Mg$_{3}$Mn$_{2}$N$_{4}$ (No. 59) | HSE06 hybrid DFT | cell volume V (18 atoms) 187.9 Å³
K$_{2}$PdSb$_{2}$ (No. 63) | r2SCAN meta-GGA | unit cell volume 628.6 Å³ | number of formula units Z 4
Cd$_{2}$BiTaO$_{6}$ (No. 148) | GGA-PBE | unit cell volume (hexagonal axes, 30 atoms) 426.2 Å³
CaIr$_{2}$SiPb (No. 107) | GGA-PBEsol | volume of the conventional unit cell 194.9 Å³ | number of formula units Z 2
ZrNiPdSi$_{2}$ (No. 119) | TM | cell volume 145.2 Å³ | number of atoms in the cell 10
CuCN$_{2}$ (No. 194) | HSE06 hybrid DFT | conventional cell volume 82.82 Å³ | number of atoms in the cell 8
AlB2-type CaSi2 (P6/mmm) | r2SCAN meta-GGA | volume of the conventional unit cell (3 atoms) 61.11 Å³
Zr$_{6}$RhPd (No. 148) | r2SCAN meta-GGA | unit-cell volume (hexagonal axes) 487.9 Å³ | number of formula units Z 3
PbHgSSe (No. 186) | rev-vdW-DF2 | volume of the conventional unit cell 231.5 Å³ | number of formula units Z 2
MgPbTi$_{2}$O$_{6}$ (No. 107) | GGA-PBE | unit-cell volume 274.8 Å³ | number of atoms in the cell 20 | volume per atom 13.74 Å³
PbGeSiO$_{6}$ (No. 3) | GGA-PBE | volume of the unit cell (9 atoms) 163.1 Å³
Lu$_{2}$Fe$_{3}$Co$_{4}$B$_{3}$ (No. 191) | GGA-PBE | unit cell volume (Z = 2) 277.2 Å³